DFT results

## Sr4ScV3O12 in I4/mmm
r2SCAN+U results
quadrupole coupling size (Sc): 1.09 MHz
highest NQR line (Sc): 0.233 MHz

## MnTaS4 in C2/m
r2SCAN+rVV10 results
quadrupole coupling size (Ta): 1117 MHz
highest NQR line (Ta): 222 MHz

## BiAlO3 in P2_1/c
DFT-r2SCAN results
quadrupole coupling size (Al): 8.17 MHz
highest NQR line (Al): 2.40 MHz

## K2Yb2BiSb in P4mm
r2SCAN+rVV10 results
quadrupole coupling size (Sb): 57.3 MHz
highest NQR line (Sb): 17.2 MHz

## CsK2AgO2 in I4/mmm
r2SCAN+rVV10 results
quadrupole coupling size (O): 5.51 MHz
highest NQR line (O): 1.65 MHz

## perovskite-type RbNbO3 in Amm2
DFT-r2SCAN results
quadrupole coupling size (Nb): 52.9 MHz
highest NQR line (Nb): 8.57 MHz

## Rb2InBr5 in I4mm
r2SCAN+rVV10 results
quadrupole coupling size (In): 77.3 MHz
highest NQR line (In): 12.9 MHz

## SbSe6IF6 in P2/c
r2SCAN+rVV10 results
quadrupole coupling size (I): 2351 MHz
highest NQR line (I): 705 MHz

## Zr2Ir5Al in Pbam
DFT-r2SCAN results
quadrupole coupling size (Al): 6.29 MHz
highest NQR line (Al): 1.77 MHz

## InGa2AlS6 in C2/c
DFT-r2SCAN results
quadrupole coupling size (Ga): 10.4 MHz
highest NQR line (Ga): 5.96 MHz
field gradient Vzz (Al): -0.63 ×10²¹ V/m²
field gradient's asymmetry (Al): 0.82
quadrupole coupling size (Al): 2.22 MHz
highest NQR line (Al): 0.605 MHz

## BaTiPt in P4/nmm
DFT-r2SCAN results
quadrupole coupling size (Ti): 18.5 MHz
highest NQR line (Ti): 3.97 MHz

## LiCaCu2Cl6 in P-1
r2SCAN+U results
quadrupole coupling size (Ca): 0.897 MHz
highest NQR line (Ca): 0.190 MHz